Computed values

K2Tl2HgBr6 [No. 12] by r2SCAN + spin-orbit coupling → valence spin splitting 0.00 meV, valence spin splitting coefficient α 0.00 eV Å, conduction spin splitting 0.00 meV, conduction spin splitting coefficient α 0.00 eV Å
Cs2CdSnO4 [No. 82] by r2SCAN + spin-orbit coupling → valence spin splitting 0.00 meV, conduction spin splitting 0.00 meV
Sr2HfS4 [Pbam] by r2SCAN + spin-orbit coupling → valence spin splitting 0.00 meV, valence spin splitting coefficient α 0.00 eV Å, conduction spin splitting 0.00 meV, conduction spin splitting coefficient α 0.00 eV Å
In(SeO3)F [P-1] by r2SCAN + spin-orbit coupling → valence spin splitting 0.00 meV, valence spin splitting coefficient α 0.00 eV Å, conduction spin splitting 0.00 meV, conduction spin splitting coefficient α 0.00 eV Å
UO2Br2·3H2O [No. 14] by r2SCAN + spin-orbit coupling → valence spin splitting 0.00 meV, valence spin splitting coefficient α 0.00 eV Å, conduction spin splitting 0.00 meV, conduction spin splitting coefficient α 0.00 eV Å
RbMgRhCl6 [P312] by r2SCAN + spin-orbit coupling → valence spin splitting 52 meV, valence spin splitting coefficient α 0.15 eV Å, conduction spin splitting 4 meV
C10H7ClO [No. 33] by r2SCAN + spin-orbit coupling → valence spin splitting 0.00 meV, conduction spin splitting 0.00 meV
C17H17ClIN3O [No. 9] by r2SCAN + spin-orbit coupling → valence spin splitting 22 meV, valence spin splitting coefficient α 0.11 eV Å, conduction spin splitting 0.00 meV
Na2Pb2US6 [C2/m] by r2SCAN + spin-orbit coupling → valence spin splitting 0.00 meV, valence spin splitting coefficient α 0.00 eV Å, conduction spin splitting 0.00 meV, conduction spin splitting coefficient α 0.00 eV Å
VO2F [No. 1] by r2SCAN + spin-orbit coupling → valence spin splitting 0.00 meV, conduction spin splitting 1 meV
C10H8CdN2O2S2 [P21/c] by r2SCAN + spin-orbit coupling → valence spin splitting 0.00 meV, valence spin splitting coefficient α 0.00 eV Å, conduction spin splitting 0.00 meV, conduction spin splitting coefficient α 0.00 eV Å
Ag4PbP10 [No. 160] by r2SCAN + spin-orbit coupling → valence spin splitting 0.00 meV, valence spin splitting coefficient α 0.06 eV Å, conduction spin splitting 20 meV, conduction spin splitting coefficient α 0.58 eV Å
MgIn2Br3Cl [No. 71] by r2SCAN + spin-orbit coupling → valence spin splitting 0.00 meV, valence spin splitting coefficient α 0.00 eV Å, conduction spin splitting 0.00 meV, conduction spin splitting coefficient α 0.00 eV Å
Tl2MgSnS4 [No. 121] by r2SCAN + spin-orbit coupling → valence spin splitting 0.00 meV, conduction spin splitting 0.00 meV, conduction spin splitting coefficient α 0.05 eV Å
ordered K0.5Li1.5O [No. 14] by r2SCAN + spin-orbit coupling → valence spin splitting 0.00 meV, valence spin splitting coefficient α 0.00 eV Å, conduction spin splitting 0.00 meV, conduction spin splitting coefficient α 0.00 eV Å
TlBaVO4 [No. 62] by r2SCAN + spin-orbit coupling → valence spin splitting 0.00 meV, valence spin splitting coefficient α 0.00 eV Å, conduction spin splitting 0.00 meV, conduction spin splitting coefficient α 0.00 eV Å